compound, symmetry, functional, remark, result
Au2RbCsS4, P4/m, PBEsol, -, volume of the unit cell 218.9 Å³; number of formula units Z 1
Pb4GeSe3Te2, Cm, PBE, -, volume of the unit cell (Z = 2) 625.6 Å³
ZnCo3Te4O12, P-1, r²SCAN, not the ground state, volume of the unit cell (Z = 1) 241.4 Å³; volume per atom 12.07 Å³
InAgS2, R3m, r²SCAN, -, "volume of the unit cell (hexagonal axes, Z = 3) 298.4 Å³; volume per atom 24.87 Å³"
Pt8CuAg, P4/m, HSE06, -, volume of the unit cell (Z = 1) 150.7 Å³; volume per atom 15.07 Å³
Sc6La17BaO36, P1, r²SCAN, -, volume of the unit cell 999.0 Å³; number of atoms in the cell 60
MoLi2N2, P63/mmc, r2SCANh, -, volume of the unit cell 86.10 Å³; number of atoms in the cell 10
ScGe2GaTe5, P3m1, rev-vdW-DF2, -, volume of the unit cell (Z = 1) 251.7 Å³
AuCaC2, Amm2, r²SCAN, -, volume of the unit cell (8 atoms) 119.8 Å³; volume per atom 14.97 Å³
GaCl3, C2/m, revPBE, it relaxed far from the starting structure, volume of the unit cell 876.3 Å³; number of formula units Z 4
PtGa, Pm-3m, PET-MAD-S 1.6 (machine-learned potential), -, volume of the unit cell 29.65 Å³; number of formula units Z 1
AlV8, C2/m, r²SCAN, -, volume of the unit cell (18 atoms) 244.1 Å³; volume per atom 13.56 Å³